DFT (r2SCAN) run on ScMnPd2 in Fm-3m finished: total magnetic moment per atom = 1.13 μ_B/atom
DFT (LDA) run on CrGaSe3 in P21/m finished: total magnetic moment per atom = 0.60 μ_B/atom
r2SCAN+rVV10 run on Fr2Co3S4 in Ibam finished: total magnetic moment per atom = 0.00 μ_B/atom
r2SCAN+rVV10 run on Ba2SrZrW2O5N4 in Cc finished: total magnetic moment per atom = 0.00 μ_B/atom
DFT (r2SCAN) run on NdBiO3 in R3c (remark: 4f moments left out) finished: total magnetic moment per atom = 0.00 μ_B/atom